crystal & symmetry & case & functional & remark & result \\
\hline
SiO₂ & Ibam & hole-type charge carriers & r2SCAN + spin-orbit coupling & - & S at carrier concentration 1e+18 cm⁻³ and T = 600 K 833 μV K⁻¹; S at carrier concentration 1e+19 cm⁻³ and T = 600 K 635 μV K⁻¹; S at carrier concentration 1e+20 cm⁻³ and T = 600 K 436 μV K⁻¹; S at carrier concentration 1e+21 cm⁻³ and T = 600 K 238 μV K⁻¹ \\
Sr₄Ta₂O₉ & P6₃/m & hole-type charge carriers & r2SCAN + spin-orbit coupling & The holes are so heavy that they may hop rather than move in bands, which the calculation assumes & S at carrier concentration 1e+18 cm⁻³ and T = 600 K 802 μV K⁻¹; S at carrier concentration 1e+19 cm⁻³ and T = 600 K 603 μV K⁻¹; S at carrier concentration 1e+20 cm⁻³ and T = 600 K 405 μV K⁻¹; S at carrier concentration 1e+21 cm⁻³ and T = 600 K 205 μV K⁻¹ \\
BaAl₄O₇ & Pnma & hole-type charge carriers & r2SCAN + spin-orbit coupling & The holes are so heavy that they may hop rather than move in bands, which the calculation assumes & S at carrier concentration 1e+18 cm⁻³ and T = 600 K 830 μV K⁻¹; S at carrier concentration 1e+19 cm⁻³ and T = 600 K 632 μV K⁻¹; S at carrier concentration 1e+20 cm⁻³ and T = 600 K 434 μV K⁻¹; S at carrier concentration 1e+21 cm⁻³ and T = 600 K 235 μV K⁻¹ \\
monazite-type CaSeO₄ & - & electrons in the conduction band & r2SCAN + spin-orbit coupling & - & S at carrier concentration 1e+18 cm⁻³ and T = 600 K -509 μV K⁻¹; S at carrier concentration 1e+19 cm⁻³ and T = 600 K -313 μV K⁻¹; S at carrier concentration 1e+20 cm⁻³ and T = 600 K -136 μV K⁻¹ \\
In₂Te₂S & Imm2 & electrons in the conduction band & r2SCAN + spin-orbit coupling & - & S at carrier concentration 1e+18 cm⁻³ and T = 600 K -415 μV K⁻¹; S at carrier concentration 1e+19 cm⁻³ and T = 600 K -246 μV K⁻¹; S at carrier concentration 1e+20 cm⁻³ and T = 600 K -163 μV K⁻¹; S at carrier concentration 1e+21 cm⁻³ and T = 600 K -70 μV K⁻¹ \\
HfZr2Se6 & P-3m1 & electrons & r2SCAN + spin-orbit coupling & The undoped crystal's own electrons and holes change the coefficient by 10 μV/K or more up to 10¹⁹ per cm³ at 600 K and up to 10¹⁹ at 900 K, and the second set's often at heavier doping and lower temperature too. Those values hang on the gap, and on giving electrons and holes the same relaxation time. r2SCAN usually makes a gap too narrow. HSE06 gives these bands a gap of 0.82 eV & S at carrier concentration 1e+18 cm⁻³ and T = 600 K -269 μV K⁻¹; S at carrier concentration 1e+19 cm⁻³ and T = 600 K -455 μV K⁻¹; S at carrier concentration 1e+20 cm⁻³ and T = 600 K -273 μV K⁻¹; S at carrier concentration 1e+21 cm⁻³ and T = 600 K -110 μV K⁻¹ \\
Rb2TeSe2 & Cmc21 & holes & r2SCAN + spin-orbit coupling & The undoped crystal's own electrons and holes change the coefficient by 10 μV/K or more up to 10¹⁹ per cm³ at 900 K, and the second set's often at heavier doping and lower temperature too. Those values hang on the gap, and on giving electrons and holes the same relaxation time. r2SCAN usually makes a gap too narrow. HSE06 gives these bands a gap of 1.41 eV & S at carrier concentration 1e+18 cm⁻³ and T = 600 K 682 μV K⁻¹; S at carrier concentration 1e+19 cm⁻³ and T = 600 K 485 μV K⁻¹; S at carrier concentration 1e+20 cm⁻³ and T = 600 K 290 μV K⁻¹; S at carrier concentration 1e+21 cm⁻³ and T = 600 K 111 μV K⁻¹ \\
Y(SeO4)F & C2/m & holes & HSE06 + spin-orbit coupling & The holes are so heavy that they may hop rather than move in bands, which the calculation assumes & S at carrier concentration 1e+18 cm⁻³ and T = 600 K 828 μV K⁻¹; S at carrier concentration 1e+19 cm⁻³ and T = 600 K 630 μV K⁻¹; S at carrier concentration 1e+20 cm⁻³ and T = 600 K 431 μV K⁻¹; S at carrier concentration 1e+21 cm⁻³ and T = 600 K 231 μV K⁻¹ \\